Calculated properties

r2SCAN+rVV10 run on La9Sb5O5 [P4/n, #85] finished: total magnetic moment = 0.00 μB per formula unit
rev-vdW-DF2 run on FeSe [F-43m, #216] (remark: not the ground state) finished: magnetic moment = 0.62 μB per formula unit
revTPSS run on Pb2RuCaO6 [R-3, #148] finished: total magnetic moment per formula unit = 1.85 Bohr magnetons
r²SCAN run on HgHf2 [I4/mmm, #139] finished: net magnetic moment = 0.00 μB/formula unit
revPBE run on Bi2VMnBr2 [Pm, #6] (remark: not the ground state) finished: net moment = 6.46 μB/formula unit
GGA-PBE run on LiSc2Al [Fm-3m] finished: total spin moment per formula unit = 0.00 μB
BEEF-vdW run on GaCo2V [Pm-3m, #221] (remark: another spin order may be lower) finished: magnetic moment = 2.00 μB per formula unit
GGA-PBEsol run on RbK3O [Pmma] finished: magnetic moment = 0.00 μB/formula unit
r²SCAN run on ZnSrGeO4 [I-4, #82] finished: magnetic moment = 0.00 μB/formula unit
r²SCAN run on CuPt4Ni2Co [P4mm, #99] finished: magnetic moment per formula unit = 5.26 μB
r2SCAN+rVV10 run on Hg3MgTe4 [P-43m, #215] finished: total magnetic moment per formula unit = 0.00 μB
r²SCAN run on NaAlTe2 [I4/mcm] finished: net magnetisation = 0.00 μB per formula unit
RPBE run on VZrN2 [P-3m1, #164] (remark: another spin order may be lower) finished: net magnetic moment = 1.35 μB per formula unit
r2SCAN+U run on RhCuNaCl6 [C2/c, #15] finished: net magnetisation = 0.00 μB per formula unit
HSE run on La2SrSe4 [I-42d, #122] finished: total magnetic moment = 0.00 μB/formula unit
r2SCAN+rVV10 run on Al2BiS4 [P4/nnc, #126] finished: magnetic moment per formula unit = 0.00 μB
GGA-PBEsol run on Ti2Sm2O5S2 [I4/mmm, #139] (remark: other calculations of this phase find no net moment) finished: magnetic moment = 10.00 μB/formula unit
r²SCAN run on Mn3AsO7 [R3m, #160] (remark: another spin order may be lower) finished: magnetic moment = 12.0 μB/formula unit
r2SCAN+rVV10 run on Al2PbGeO6 [R-3, #148] finished: net magnetic moment = 0.00 μB/formula unit
r²SCAN run on SnCa4O5 [P21/m, #11] finished: total magnetic moment per formula unit = 0.00 Bohr magnetons
LDA run on NiCo2Ir [P3m1, #156] (remark: another spin order may be lower) finished: total magnetic moment per formula unit = 4.16 Bohr magnetons
r²SCAN run on CuW7Ta24 [Fm-3m, #225] finished: total magnetic moment = 0.00 μB/formula unit
r²SCAN run on MnCo3Ni4O8 [R-3m, #166] finished: total spin moment = 6.00 μB per formula unit
HSE run on Ag3BiCl6 [R-3] finished: net moment per formula unit = 0.00 μB
GGA-PBE run on Ni5Ba2Ge4 [C2/m, #12] finished: net moment = 0.00 μB/formula unit
r²SCAN run on Co2Pd2Zn9 [I-43m] (remark: the magnetic order is undecided) finished: net magnetisation = 0.00 μB per formula unit
r²SCAN run on TbRbTe2 [R-3m, #166] (remark: 4f moments left out) finished: total magnetic moment = 0.00 μB/formula unit
r2SCAN+rVV10 run on KV2Mo2O12As [P-1, #2] finished: magnetic moment = 0.00 μB per formula unit
r²SCAN run on Co2ZnGe2 [Pmma] finished: magnetic moment = 0.00 μB per formula unit
N12 run on TaTiO4 [P2/c, #13] finished: net magnetic moment = 1.00 μB per formula unit
r²SCAN run on Ti2IrGa [Cmmm] finished: magnetic moment = 0.00 μB per formula unit
LDA+U run on Ir2SmGe2 [I4/mmm, #139] (remark: another spin order may be lower) finished: net magnetisation = 6.02 μB per formula unit